Calculated properties

According to a fit to the RPA's screening (on r2SCAN's bands), TlCaHfF7 (Cmcm) has an inverse range of the screening of 1.35 Å⁻¹.